Computed values

Compound	Theory	Zero-phonon line energy [eV]	Huang-Rhys (HR) factor S	Radiative decay time [ns]
uncharged OV defect in a (−1.2, −1.2, 0)%-strained 3C-SiC crystal	VASP (PBE, k-mesh)	1.183	1.53	52.7